## monoclinic InTlCaBr3Cl in Cm
optPBE-vdW results
energy of mixing from CaTlInBr4 and CaTlInCl4 in the Cm structure: 7.956 meV/atom